Computed values

| Crystal | Symmetry | Functional | Remark | Result | experimental value |
|---|---|---|---|---|---|
| cubic Ru3Si | Fm-3m, cubic | PBEsol+DMFT | - | Sommerfeld parameter γ 30.856 mJ/(mol K²) | - |
| orthorhombic LaPdPt | Cmcm, orthorhombic | r2SCAN meta-GGA | - | energy above the convex hull 49 meV per atom; atomization energy per atom 5.56 eV per atom; DOS at the Fermi level 0.31 per eV per atom; unrenormalised electronic heat capacity coefficient 2.22 mJ/(mol K²); volumetric mass density 11.6 g/cm³; heat of formation with spin-orbit effects included -0.967 eV per atom | - |
| monoclinic Cu2HgGeTe3S | Cm, monoclinic | r2SCAN+rVV10 | - | S_vib at 50 K 62.4 J/(mol K); S_vib at 100 K 142.4 J/(mol K); S_vib at 200 K 256.0 J/(mol K); S_vib at 298 K 330.4 J/(mol K); S_vib at 600 K 466.4 J/(mol K); S_vib at 1000 K 568.0 J/(mol K) | - |
| Sc6Ni16Si7 | Fm-3m | r2SCAN meta-GGA | - | energy above the convex hull 0.0 meV per atom; atomization energy per atom 5.29 eV per atom; DOS at the Fermi level 0.66 per eV per atom; unrenormalised electronic heat capacity coefficient 45.0 mJ/(mol K²); volumetric mass density 6.38 g/cm³ | - |
| cubic Cr23C6 | Fm-3m, cubic | r2SCAN meta-GGA | - | S_vib at 50 K 17 J/(mol K); S_vib at 100 K 113 J/(mol K); S_vib at 200 K 374 J/(mol K); S_vib at 298 K 594 J/(mol K); S_vib at 600 K 1047 J/(mol K); S_vib at 1000 K 1406 J/(mol K) | standard entropy = 610 J/(mol K) (S(298.15 K) - S(0 K), zero-point entropy not included, low-temperature calorimetry) |
| CaNiCu2 | R3m | r2SCAN meta-GGA | - | energy above the convex hull 54 meV per atom; atomization energy per atom 3.69 eV per atom; DOS at the Fermi level 0.44 per eV per atom; unrenormalised electronic heat capacity coefficient 4.16 mJ/(mol K²); volumetric mass density 5.38 g/cm³ | - |
| Pt3In2 with Co on 4 of 12 Pt sites and Pb on 2 of 8 In sites | - | r2SCAN meta-GGA | it fails the test of stability | reaction volume change ΔV/V_0 (elements → compound) -2.94 %; heat of formation -0.269 eV/atom; energy relative to competing phases 0.15 eV/atom | - |
| triclinic AsOF3 | P1, triclinic | r2SCAN+rVV10 | - | constant-volume heat capacity (Cv, 50 K) 21.0 J/(mol K); constant-volume heat capacity (Cv, 100 K) 43.0 J/(mol K); constant-volume heat capacity (Cv, 200 K) 73.5 J/(mol K); constant-volume heat capacity (Cv, 298 K) 91.5 J/(mol K); constant-volume heat capacity (Cv, 600 K) 113.5 J/(mol K); constant-volume heat capacity (Cv, 1000 K) 120.5 J/(mol K) | - |
| tetragonal KCdAs | P4/nmm, tetragonal | r2SCAN+rVV10 | - | constant-volume heat capacity (Cv, 50 K) 34.8 J/(mol K); constant-volume heat capacity (Cv, 100 K) 59.4 J/(mol K); constant-volume heat capacity (Cv, 200 K) 70.5 J/(mol K); constant-volume heat capacity (Cv, 298 K) 72.9 J/(mol K); constant-volume heat capacity (Cv, 600 K) 74.4 J/(mol K); constant-volume heat capacity (Cv, 1000 K) 74.7 J/(mol K) | - |
| monoclinic Sr2InSbP | P2_1/m, monoclinic | r2SCAN+rVV10 | - | energy above the convex hull 121 meV per atom; atomization energy per atom 3.51 eV per atom; DOS at the Fermi level 0.41 per eV per atom; unrenormalised electronic heat capacity coefficient 4.85 mJ/(mol K²); volumetric mass density 4.52 g/cm³; heat of formation with spin-orbit effects included -0.935 eV per atom | - |
| rhombohedral SrSc3(BO3)4 | R32, rhombohedral | r2SCAN meta-GGA | - | energy above the convex hull 40 meV per atom; atomization energy per atom 6.74 eV per atom; DOS at the Fermi level 0.33 per eV per atom; unrenormalised electronic heat capacity coefficient 15.6 mJ/(mol K²); volumetric mass density 3.36 g/cm³ | - |
| tetragonal RbMnP | P4/nmm, tetragonal | r2SCAN+rVV10 | - | S_vib at 50 K 12.6 J/(mol K); S_vib at 100 K 37.5 J/(mol K); S_vib at 200 K 77.7 J/(mol K); S_vib at 298 K 104.7 J/(mol K); S_vib at 600 K 155.4 J/(mol K); S_vib at 1000 K 193.2 J/(mol K) | - |
| monoclinic LiH3As2O7 | C2/m, monoclinic | r2SCAN meta-GGA | - | constant-volume heat capacity (Cv, 50 K) 25 J/(mol K); constant-volume heat capacity (Cv, 100 K) 66 J/(mol K); constant-volume heat capacity (Cv, 200 K) 142 J/(mol K); constant-volume heat capacity (Cv, 298 K) 191 J/(mol K); constant-volume heat capacity (Cv, 600 K) 259 J/(mol K); constant-volume heat capacity (Cv, 1000 K) 287 J/(mol K) | - |
| orthorhombic Cu2Cr3NbS8 | Pmna, orthorhombic | r2SCAN meta-GGA | - | energy above the convex hull 0.0 meV per atom; atomization energy per atom 4.40 eV per atom; DOS at the Fermi level 0.019 per eV per atom; unrenormalised electronic heat capacity coefficient 0.6 mJ/(mol K²); volumetric mass density 4.28 g/cm³ | - |
| orthorhombic WRuIr2 | Cmcm, orthorhombic | r2SCAN meta-GGA | - | energy above the convex hull 0.0 meV per atom; atomization energy per atom 7.49 eV per atom; DOS at the Fermi level 0.39 per eV per atom; unrenormalised electronic heat capacity coefficient 3.68 mJ/(mol K²); volumetric mass density 19.47 g/cm³; heat of formation with spin-orbit effects included -0.355 eV per atom | - |
| tetragonal Hf3TiPd2 | P4mm, tetragonal | PBEsol+DMFT | - | Sommerfeld parameter γ 10.860 mJ/(mol K²) | - |